DFT results

When P-4m2 AlInAs2(001) [zincblende (100)] on Cmcm BaZnOS(010) is calculated with r2SCAN+rVV10 with HSE06 band edges, the VBM of AlInAs₂ relative to BaZnOS is 1.78 eV and the CBM of AlInAs₂ relative to BaZnOS is -0.20 eV. When trimagnesium diarsenate (Mg₃(AsO₄)₂) [P2₁/c] is calculated with r2SCAN meta-GGA, the calculated minimum direct band gap is 4.78 eV. When Si vacancy in Na2MgSi5O12 [P2/c] (site 2f at 0.5 0.85 0.25, in the growth that favours it most) is calculated with r2SCAN with HSE06 band edges, the ΔH_f (E_F = E_VBM + E_g/2) is 4.07 eV. When Ca2ZnSi2O7 [P-421m] is calculated with G0W0@r2SCAN, the calculated E_g (G0W0) is 7.25 eV.